According to r2SCAN meta-GGA, CaF6Sr2 [Immm, #71] has an E_form of -4.2 eV/atom. According to r2SCAN meta-GGA, N3Ta4V2 [C2/m, #12] has an E_form of -1.0 eV/atom.